- Cu(110) [Fm$\bar{3}$m]/CaZn$_2$As$_2$(0001) [P$\bar{3}$m1] junction: r2SCAN+rVV10 shortest distance across the interface 2.41 Å, interface dipole 0.26 eV